Calculations on CsSe2O6 in Fd-3m with r²SCAN+D4 yield a unit cell volume of 934.8 Å³, a number of atoms in the cell of 72 and a volume per atom of 12.98 Å³.